DFT results

Calculations on Ta3Fe6GaSn2 (Immm) with r2SCAN yield a total spin moment per formula unit of 0.00 μB.
Calculations on CrIn2SbO8 (Cmmm) with r²SCAN-L (remark: other calculations of this phase find no net moment) yield a total magnetic moment of 1.00 μB per formula unit.
With r2SCAN, we obtain for LaFeAs2 (Pmma) a magnetic moment per formula unit of 0.00 μB.
With r2SCAN, we obtain for ZrTa2B6 (P6/mmm) a net moment of 0.00 μB/formula unit.
Calculations on Na4IrO4 (I4/m) with r2SCAN yield a total spin moment per formula unit of 0.00 μB.
With HSE06, we obtain for Co2Pt2Ni7 (C2/m) a total spin moment of 10.56 μB per formula unit.
With r²SCAN+D4, we obtain for 2H-WSe2 (P63/mmc) a total spin moment per formula unit of 0.00 μB.
Calculations on CoNi (Pm-3m) with LDA yield a total spin moment of 2.26 μB/formula unit.
Calculations on K3AlAs2O6 (P-3m1) with r2SCAN yield a total magnetic moment of 0.00 μB/formula unit.
Calculations on Be2SnSiP4 (I-4) with r²SCAN+rVV10 yield a total spin moment of 0.00 μB/formula unit.
Calculations on Mg2(O2)F5 (Cmmm) with r2SCAN yield a net magnetic moment per formula unit of 1.00 μB.
Calculations on VWS3Se (R3m) with rMS-RPBEl (remark: another spin order may be lower) yield a total spin moment of 0.93 μB/formula unit.
Calculations on Ba3NiTa2O9 (P-3m1) with r²SCAN+U yield a net moment per formula unit of 0.00 μB.
With r2SCAN, we obtain for MgPdPtCu (F-43m) a net moment per formula unit of 0.00 μB.
Calculations on Sr7Cu16MgO24 (Cm) with r²SCAN+U yield a net magnetic moment per formula unit of 0.00 μB.
Calculations on Ba2PbHf2O7 (P4/nmm) with r2SCAN yield a total spin moment of 0.00 μB per formula unit.